Computed values

| Formula | Space group | System | Theory | Result |
|---|---|---|---|---|
| PbGe(PO4)2 | No. 15 | absolute temperature 600 K | r2SCAN meta-GGA | cubic forces at classical thermal displacements percent of harmonic 18; four phonon percent of heat carrying phonons scattering 20; tunnelling percent of conductivity 51 |
| Ta2Te3 | No. 12 | - | PBEsol with spin–orbit coupling | resistivity rise at 300 K 0.35 % per K; resistivity at 77 K 33 μΩ cm; resistivity of 8nm wire along best of three axes at 300 K 130 μΩ cm; current weighted mean free path at 300 K 3.2 nm; Drude lifetime at 300 K 11 fs; electronic thermal conductivity by Wiedemann Franz at 300 K 4.4 W/(m K) |
| HfPt2Cu | I4/mmm | - | r2SCAN meta-GGA | resistivity times mean free path along worst axis 19.8 ×10⁻¹⁶ Ω m² |
| YbCr2Si2 | No. 139 | - | r2SCAN meta-GGA | interband ε2 (3 eV) 14; interband ε2 (5 eV) 6.4 |